Simulation summary

crystal & space group & case & method & remark & result \\
\hline
RbScTe2 & P63/mmc & - & r2SCAN+rVV10 & - & distance to the convex hull 0.0 meV per atom; atomisation energy per atom 3.99 eV per atom; ρ 4.77 g/cm3; formation enthalpy with spin-orbit coupling -1.465 eV per atom \\
Mo2Cr21C6 & Fm-3m & - & r2SCAN & - & E$_{form}$ 0.09 eV per atom \\
N6 Ta4 Ti1 & No. 182 & gap: HSE06, wavelength: 248, period: 100, width: 30, height: 240 & Meep, on r2SCAN & a lower bound & extinction ratio of the wire grid at 248 nm 63.8 dB \\
Cr2 I2 O1 Te1 & No. 59 & at 1 gigapascals & rVV10 & - & ρ 5.928 g/cm3; mean nearest-neighbor separation 2.522 angstrom; ⟨d$_{NN}$⟩ (I site, 2-fold coordination) 3.258 angstrom \\
Cu1 Gd2 O6 Ti1 & No. 11 & - & r2SCAN+U & - & min ω$_{opt}$(Γ) 79 cm-1 \\
TiRhSn & P63/mmc & - & r2SCAN & - & reflectivity (450 nm) 47 %; reflectivity (550 nm) 49 %; reflectivity (633 nm) 53 %; reflectivity (650 nm) 54 % \\
LiZnSb & F-43m & - & r2SCAN & - & K$_0$ 47 GPa \\
GeO & I4/m & - & r2SCAN+rVV10 & - & minimum germanium–oxygen bond distance d$_{min}$ 1.93 angstrom \\
Ag2 Ga1 Ge1 Sr1 & No. 107 & (100) facet, film 6.7 angstroms in thickness & PBEsol+D3(BJ) & - & density of electronic states g(E) within roughly 0.2 eV on either side of the Fermi level 0.539 states/eV per atom \\
Ir4 Ru1 & No. 166 & (10$\bar{1}$1) facet, film 7.0 angstroms in thickness & HSE06 & - & calculated energy gap 0.00 eV \\
Br6 Ga1 Nb1 & No. 148 & - & PBEsol & - & directionally averaged hole effective mass (harmonic mean) 0.879 m₀; G$_{Hill}$ 8.69 GPa; Young's modulus E in the Hill approximation 21.21 GPa; elastic constant C$_{11}$ 23.80 GPa; elastic constant C$_{12}$ 4.68 GPa \\
Hf2ZrAl3 & Cmmm & on the lattice of Hf2ZrIn3 & PBEsol & - & minimum optical phonon frequency ω$_{min}$ at the Γ point (imaginary modes negative) 106.9 cm-1 \\
Al1 Ca3 Zn3 & No. 63 & (001) facet, terminated by Ca over Zn & r2SCAN & - & E$_{vac}$ − E$_F$ 2.59 eV \\
D022 NbAl$_3$ & - & - & SCAN & - & atomic volume 15.7 Å³/atom \\
As1 Br6 K1 Li2 & No. 148 & - & r2SCAN + SOC & - & spin splitting ΔE$_{VB}$ 0.00 meV; valence-band spin-splitting strength α$_v$ 0.00 eV Å; SOC-induced conduction-band spin splitting 0.00 meV; coefficient α of the linear-in-k spin splitting in the conduction band 0.00 eV Å \\
Se2 Si1 & No. 72 & - & HISS & - & atomic volume 29.2 Å³/atom \\